LaYO3(110) (Pnma) grown on InGaN2(100) (Pmc21) [wurtzite (11-20)] / r2SCAN+rVV10 / work of separation 1.92 J/m² / shortest distance across 1.88 Å / interface dipole -2.57 eV
InGaN2(110) (Pmc21) [wurtzite (10-10)] grown on PtS(101) (P42/mmc) / r2SCAN+rVV10 / work of separation 1.57 J/m² / shortest distance across 1.71 Å / interface dipole -0.83 eV
NiSi2(110) (Fm-3m) grown on Dy2O3(110) (Ia-3) / r2SCAN+rVV10 (remark: this method failed a lab check: work of separation) / work of separation 1.44 J/m²
ZnF2(100) (P42/mnm) grown on Ba5Sb4(100) (Cmce), lattice match 2 / r2SCAN+rVV10 / work of separation 1.79 J/m² / shortest distance across 2.44 Å / interface dipole 0.981 eV